First-principles data

| compound | symmetry | case | functional | result |
|---|---|---|---|---|
| C4H10Br2CuN10 | P-1 | under an applied pressure of 4 GPa | r2SCAN+D3(BJ) | longest distance from H to its first shell of neighbours 1.087 Å; change in volume -13.19 % |
| C10H10Br2N2Pd | C2/m | (100) plane strained biaxially by -2% | r2SCAN+rVV10 | longest distance from H to its first shell of neighbours 1.085 Å; strain normal to the (100) plane 2.957 % |